Simulation summary

r2SCAN gives CuGa₂Ir₂MgTi₂ (P4̄m2) a unit cell volume (8 atoms) of 115.7 Å³ and a volume per atom of 14.46 Å³. B3LYP gives CaO₅SiTi (C2/c) a unit cell volume of 377.0 Å³ and a number of formula units Z of 4.